Within r²SCAN, orthorhombic PtZnAl2 (space group Cmcm, orthorhombic) is found to have a real permittivity ε′ at 633 nm of -3.2 and an imaginary relative permittivity (2nk) at 633 nm of 23.
orthorhombic Ba3Ag9Au2 (space group Immm, orthorhombic) was studied in r²SCAN, where its real permittivity ε′ at 633 nm equals -7.9 and its imaginary relative permittivity (2nk) at 633 nm equals 13.
hexagonal Y3Mg3CuAuGa (space group P-6, hexagonal) was studied in r²SCAN, where its real permittivity ε′ at 633 nm equals -7.2 and its imaginary relative permittivity (2nk) at 633 nm equals 22.
Within r²SCAN, tetragonal TmNi2P2 (space group I4/mmm, tetragonal) is found to have a real permittivity ε′ at 633 nm of 1.3 and an imaginary relative permittivity (2nk) at 633 nm of 13.
Within r2SCAN+rVV10, tetragonal BaAgBi2 (space group P4/nmm, tetragonal) is found to have a real permittivity ε′ at 633 nm of 0.40 and an imaginary relative permittivity (2nk) at 633 nm of 3.2.
monoclinic La2Ni2Cu3 (space group C2/m, monoclinic) was studied in r²SCAN, where its real permittivity ε′ at 633 nm equals -4.7 and its imaginary relative permittivity (2nk) at 633 nm equals 19.
tetragonal ScTaNi4Al2 (space group P4/mmm, tetragonal) was studied in r²SCAN, where its real permittivity ε′ at 633 nm equals 7.8 and its imaginary relative permittivity (2nk) at 633 nm equals 12.
Within r²SCAN, rhombohedral Ca3Ta3VN8 (space group R-3m, rhombohedral) is found to have a real permittivity ε′ at 633 nm of 8.0 and an imaginary relative permittivity (2nk) at 633 nm of 3.2.
Mg2ZrPt (space group Cmcm) was studied in r²SCAN, where its real permittivity ε′ at 633 nm equals -2.8 and its imaginary relative permittivity (2nk) at 633 nm equals 13.
monoclinic Y6Bi2AsTe3 (space group C2/m, monoclinic) was studied in r2SCAN+rVV10, where its real permittivity ε′ at 633 nm equals 6.9 and its imaginary relative permittivity (2nk) at 633 nm equals 5.3.
orthorhombic SrPdAl4 (space group Pmma, orthorhombic) was studied in r²SCAN, where its real permittivity ε′ at 633 nm equals -1.5 and its imaginary relative permittivity (2nk) at 633 nm equals 29.
Within r²SCAN, HfTaB4 (space group P6/mmm) is found to have a real permittivity ε′ at 633 nm of -7.3 and an imaginary relative permittivity (2nk) at 633 nm of 16.
Within r²SCAN, cubic MnPt6In (space group Fm-3m, cubic) is found to have a real permittivity ε′ at 633 nm of -3.8 and an imaginary relative permittivity (2nk) at 633 nm of 36.
antiperovskite Mn4N (space group Pm-3m) was studied in r²SCAN, where its real permittivity ε′ at 633 nm equals 7.8 and its imaginary relative permittivity (2nk) at 633 nm equals 17.
tetragonal Pt6CuIn (space group P4/mmm, tetragonal) was studied in r²SCAN, where its real permittivity ε′ at 633 nm equals -11 and its imaginary relative permittivity (2nk) at 633 nm equals 23.
cubic PuB6 (space group Pm-3m, cubic) was studied in r²SCAN, where its real permittivity ε′ at 633 nm equals 2.8 and its imaginary relative permittivity (2nk) at 633 nm equals 9.4.